DFT results

We ran hybrid DFT (HSE06) on AlMoGe in #107 and found that its unit-cell volume (Z = 2) is 89.33 Å³.
We ran DFT (r2SCAN) on Li3PTe4 in #215 and found that its unit-cell volume is 315.3 Å³, its number of formula units Z is 1 and its volume per atom is 39.41 Å³.
We ran DFT (PBEsol) on AgLi3 in P63/mmc and found that its unit-cell volume (8 atoms) is 130.8 Å³.
We ran DFT (r2SCAN) on Pt4PdLa7 in #8 and found that its unit-cell volume (Z = 2) is 713.3 Å³.